DFT results

| formula | symmetry | case | method | result |
|---|---|---|---|---|
| WZn<sub>2</sub>O<sub>4</sub> | C2/c | rhenium on the tungsten site (Re<sub>W</sub>), in the growth that favours it most | r2SCAN with HSE06 band edges | formation energy with Fermi level at valence band top (charge +1) 2.68 eV; formation energy with Fermi level at valence band top (charge 0) 3.09 eV; formation energy with Fermi level at valence band top (charge -1) 3.85 eV; formation energy with Fermi level at valence band top (charge -2) 5.23 eV; formation energy with Fermi level at valence band top (charge -3) 6.80 eV |
| Mo<sub>2</sub>La<sub>3</sub>O<sub>10</sub> | P1 | - | r2SCAN+U | energy above hull 47 meV/atom; density 5.93 g/cm³ |
| TaSe<sub>2</sub> | C2/m | - | r2SCAN+rVV10 | electrons per atom (filled shells, Ta 5d) 3.8; electrons per atom (filled shells, Se 4p) 4.4; band centre from the valence band top (filled shells, Se 4p) -3.54 eV |
| GaSb/In<sub>0.625</sub>Al<sub>0.25</sub>Ga<sub>0.125</sub>As<sub>0.625</sub>Sb<sub>0.375</sub> interface, (110) orientation, at the in-plane lattice constant of InAs | - | - | HSE06+SOC | electron barrier from the first layer into the second -0.471 eV; hole barrier from the first layer into the second 0.452 eV; calculated first layer's gap 0.619 eV; calculated second layer's gap 0.600 eV |